Simulation summary

[r2SCAN] SbTaTc [F-43m]: unit-cell volume = 240.2 Å³, number of formula units Z = 4
[r2SCAN] scheelite-type YVO4 [I41/a]: unit-cell volume (24 atoms) = 283.9 Å³